First-principles data

At the optB88-vdW level, the (101) surface of KGaPo2 (I4/mcm) (8.2 Å film) (remark: doubtful: it includes the strain energy of another functional's geometry) shows a surface energy of 0.39 J/m2.
At the r2SCAN meta-GGA level, a (31-1) slab of silver titanium oxide (Ag2TiO3) (No. 15) (terminated by a half-occupied layer of O over a half-occupied layer of O and Ag) shows a surface energy of 0.54 J/m2.